Computed values

r2SCAN+rVV10 run on amorphous SiO₂–SrO–CaO (60 mol% SiO₂, 24 mol% SrO, 16 mol% CaO) (remark: a learned potential made the glass) finished: electronic dielectric constant = 2.59, static dielectric constant = 7.73
r2SCAN+rVV10 run on amorphous Si₀.₆₁Al₀.₁₅Zr₀.₁₃B₀.₁₁O₀.₈₄N₀.₆₉ (remark: a learned potential made the glass) finished: electronic dielectric constant = 3.48, static dielectric constant = 8.77
r2SCAN+rVV10 run on amorphous Al70Si30 oxynitride with 32% N (remark: a learned potential made the glass) finished: electronic dielectric constant = 3.22, static dielectric constant = 8.59
r2SCAN+rVV10 run on amorphous Ge38Sb6Te29Se27 (remark: a learned potential made the glass) finished: electronic dielectric constant = 14.0, static dielectric constant = 26.4
r2SCAN+rVV10 run on amorphous Na34Al31Si20Mg15 oxide (remark: a learned potential made the glass) finished: electronic dielectric constant = 2.41, static dielectric constant = 7.15
r2SCAN+rVV10 run on amorphous B₆₈H₂₇N₅ (density 1.881 g/cm³) (remark: a learned potential made the glass; the alloy has partly unmixed) finished: electronic dielectric constant = 8.43, static dielectric constant = 10.4
r2SCAN+rVV10 run on amorphous Ta94Ga6 oxide (remark: a learned potential made the glass) finished: electronic dielectric constant = 4.07, static dielectric constant = 18.0
r2SCAN+rVV10 run on amorphous ZnO-In₂O₃-SnO₂ (molar ratio 51.5:19.8:28.7) (remark: a learned potential made the glass) finished: electronic dielectric constant = 4.40, static dielectric constant = 16.1
r2SCAN+rVV10 run on amorphous La₀.₅Lu₀.₅O₁.₂₃N₀.₁₈ (remark: a learned potential made the glass) finished: electronic dielectric constant = 4.52, static dielectric constant = 21.7
r2SCAN+rVV10 run on amorphous La₀.₅₄Y₀.₂₄Al₀.₂₂O₀.₇₇N₀.₄₉ (remark: a learned potential made the glass) finished: electronic dielectric constant = 5.07, static dielectric constant = 24.0
r2SCAN+rVV10 run on amorphous In72Sn28 oxide (remark: a learned potential made the glass) finished: electronic dielectric constant = 4.46, static dielectric constant = 14.6
r2SCAN+rVV10 run on amorphous Hf₀.₅₄Al₀.₄₆O₀.₈₁N₀.₆₄ (remark: a learned potential made the glass) finished: electronic dielectric constant = 4.84, static dielectric constant = 18.3